Computed values

AgFe2Sc6 (Immm, orthorhombic) by r²SCAN → average atomic basin volume of scandium from Bader analysis 15.3 Å3, average atomic basin volume of iron from Bader analysis 27.6 Å3, average atomic basin volume of silver from Bader analysis 36.9 Å3
Ca2O6RhY (P21/c, monoclinic) by r²SCAN → average atomic basin volume of calcium from Bader analysis 11.8 Å3, average atomic basin volume of yttrium from Bader analysis 11.9 Å3, average atomic basin volume of rhodium from Bader analysis 10.1 Å3, average atomic basin volume of oxygen from Bader analysis 13.5 Å3
Lu2Co7 (R-3m) by r²SCAN → average atomic basin volume of lutetium from Bader analysis 13.9 Å3, average atomic basin volume of cobalt from Bader analysis 13.8 Å3
Ba3In5 (Cmcm, orthorhombic) by r²SCAN → average atomic basin volume of barium from Bader analysis 31.6 Å3, average atomic basin volume of indium from Bader analysis 36.7 Å3
Cr3FeTa4 (Pmmm, orthorhombic) by r²SCAN → average atomic basin volume of tantalum from Bader analysis 15.7 Å3, average atomic basin volume of chromium from Bader analysis 13.1 Å3, average atomic basin volume of iron from Bader analysis 14.6 Å3
Nb2PdTi (F-43m, cubic) by r²SCAN → average atomic basin volume of titanium from Bader analysis 10.9 Å3, average atomic basin volume of niobium from Bader analysis 17.4 Å3, average atomic basin volume of palladium from Bader analysis 20.6 Å3
O6PaSr2Yb (R-3m, rhombohedral) by r²SCAN → average atomic basin volume of strontium from Bader analysis 19.2 Å3, average atomic basin volume of ytterbium from Bader analysis 11.7 Å3, average atomic basin volume of protactinium from Bader analysis 15.4 Å3, average atomic basin volume of oxygen from Bader analysis 16.2 Å3
N4O3Si3Y2 (P-421m, tetragonal) by r²SCAN → average atomic basin volume of yttrium from Bader analysis 12.9 Å3, average atomic basin volume of silicon from Bader analysis 3.0 Å3, average atomic basin volume of oxygen from Bader analysis 13.6 Å3, average atomic basin volume of nitrogen from Bader analysis 16.4 Å3
NbPd2Se3 (P21/m) by r²SCAN+rVV10 → average atomic basin volume of palladium from Bader analysis 17.9 Å3, average atomic basin volume of niobium from Bader analysis 13.1 Å3, average atomic basin volume of selenium from Bader analysis 25.6 Å3
AsSiV (P4/nmm, tetragonal) by r²SCAN → average atomic basin volume of vanadium from Bader analysis 9.8 Å3, average atomic basin volume of silicon from Bader analysis 14.3 Å3, average atomic basin volume of arsenic from Bader analysis 18.6 Å3
MgMnN2 (R-3m, rhombohedral) by r²SCAN → average atomic basin volume of magnesium from Bader analysis 4.5 Å3, average atomic basin volume of manganese from Bader analysis 7.1 Å3, average atomic basin volume of nitrogen from Bader analysis 12.3 Å3
In5SnSr6 (Cmmm, orthorhombic) by r²SCAN → average atomic basin volume of strontium from Bader analysis 21.8 Å3, average atomic basin volume of indium from Bader analysis 44.0 Å3, average atomic basin volume of tin from Bader analysis 48.9 Å3